{"compound": "barium platinum germanide (BaPt5Ge3)", "space_group": "Cmcm, no. 63", "method": "r²SCAN", "reflectivity at 450 nm [%]": 46, "reflectivity at 550 nm [%]": 50, "reflectivity at 633 nm [%]": 52, "reflectivity at 650 nm [%]": 53}
{"compound": "barium rhodium silicide (BaRh2Si2)", "space_group": "I4/mmm, no. 139", "method": "r²SCAN", "reflectivity at 450 nm [%]": 43, "reflectivity at 550 nm [%]": 42, "reflectivity at 633 nm [%]": 51, "reflectivity at 650 nm [%]": 52}
{"compound": "titanium tantalum molybdenum boride (Ti3Ta2MoB4)", "space_group": "Amm2, no. 38", "method": "r²SCAN", "reflectivity at 450 nm [%]": 49, "reflectivity at 550 nm [%]": 53, "reflectivity at 633 nm [%]": 54, "reflectivity at 650 nm [%]": 53}
{"compound": "VGaAl", "space_group": "Cmmm", "method": "r²SCAN", "reflectivity at 450 nm [%]": 52, "reflectivity at 550 nm [%]": 50, "reflectivity at 633 nm [%]": 51, "reflectivity at 650 nm [%]": 51}